DFT results

Crystal & Space group & Theory & Remark & Result \\
\hline
half-Heusler NbRuSb & F-43m & PBEsol & - & unit cell volume (12 atoms) 229.8 Å³ \\
In2PdPt & Immm & optPBE-vdW & - & volume of the conventional unit cell (8 atoms) 147.3 Å³ \\
Br2GeLa2 & R-3m & r2SCAN+D4 & - & cell volume (hexagonal axes, 15 atoms) 510.1 Å³ \\
GeSiN2O & Cm & PBE & - & unit cell volume (20 atoms) 264.1 Å³ \\
Ag2CdGa2Se8Zn3 & P1 & r2SCAN & - & unit cell volume 392.5 Å³; number of formula units Z 1; volume per atom 24.53 Å³ \\
S2Sb & C2/m & r2SCAN+rVV10 & - & unit-cell volume (24 atoms) 574.6 Å³; volume per atom 23.94 Å³ \\
γ-Ge3N4 & - & PBE & - & cell volume V 574.3 Å³; number of formula units Z 8 \\
AuNSr3 & Pm-3m & rev-vdW-DF2 & - & unit cell volume 138.6 Å³; number of atoms in the cell 5; volume per atom 27.71 Å³ \\
Ba2Ir3Pt & R-3m & PET-OMat-S (machine-learned potential) & - & volume of the unit cell (hexagonal axes, Z = 3) 380.6 Å³; volume per atom 21.14 Å³ \\
Ag2BaF6Pd & C2/m & r2SCAN & - & conventional cell volume (20 atoms) 322.2 Å³; volume per atom 16.11 Å³ \\
IrMgNa2O4 & P2/m & r2SCAN & - & unit cell volume (Z = 1) 86.00 Å³; volume per atom 10.75 Å³ \\
Pt2SSe3 & P2/m & BEEF-vdW & doubtful: it relaxed to a cell whose proportions differ from the given one's by over 8% & volume of the unit cell 287.7 Å³; number of atoms in the cell 12 \\
Ba2Ga4SnZn3 & P-4m2 & r2SCAN & - & conventional cell volume (Z = 1) 229.0 Å³ \\
HfSc2Si & I41 & r2SCAN & - & cell volume 2668 Å³; number of formula units Z 32; volume per atom 20.84 Å³ \\
In7P4Sb3 & R3m & PBEsol & - & unit cell volume (hexagonal axes) 1226 Å³; number of atoms in the cell 42 \\
FeOCl-type ClNZr & - & r2SCAN+D3(BJ) & - & conventional cell volume 117.5 Å³; number of formula units Z 2 \\